Computed values

| compound | symmetry | case | functional | remark | result |
|---|---|---|---|---|---|
| amorphous B₀.₄₄C₀.₅₆:H (25 at.% H, ρ = 2.004 g/cm³) | - | - | r²SCAN+rVV10 | a learned potential made the glass; this method failed its lab check; its conductivities tend to be low | Allen–Feldman thermal conductivity κAF at T = 100 K 0.389 W/(m·K); Allen–Feldman thermal conductivity κAF at T = 150 K 0.659 W/(m·K); Allen–Feldman thermal conductivity κAF at T = 200 K 0.904 W/(m·K); Allen–Feldman thermal conductivity κAF at T = 250 K 1.11 W/(m·K); Allen–Feldman thermal conductivity κAF at T = 400 K 1.51 W/(m·K); Allen–Feldman thermal conductivity κAF at T = 500 K 1.67 W/(m·K) |
| ordered Mg₀.₅Zn₀.₅SnAs₂ | I4̄ | - | HISS | - | effective mass of electrons 0.08 mₑ |
| InGaAlTe₄ | P4̄2₁m | 33% unlike-species pairs, P4̄ ordering | HSE | doubtful: it includes the strain energy of another functional's geometry | formation enthalpy -0.38 eV/atom |
| ZnScGaO4 | R3m | - | r²SCAN | - | ε∞ 4.04; ε0 − ε∞ 10.4; n 2.01; optical birefringence 0.030; normal-incidence reflectance below the band gap 0.113; electronic polarizability 9.48 Å³ per formula unit |